* ThOs4As12 (Im-3), at 600 K: r²SCAN isotopically pure lattice thermal conductivity 2.8 W m-1 K-1, volumetric specific heat at constant volume 2.20 MJ/(m³ K), 100 × F_cubic/F_harmonic at classical thermal displacements 18
* YCu3Co4O12 (Im-3), at 300 K: r2SCAN+U isotopically pure lattice thermal conductivity 22 W m-1 K-1, volumetric specific heat at constant volume 3.28 MJ/(m³ K), heat-capacity-weighted mean anharmonic linewidth relative to frequency (%) 1.8, 100 × F_cubic/F_harmonic at classical thermal displacements 13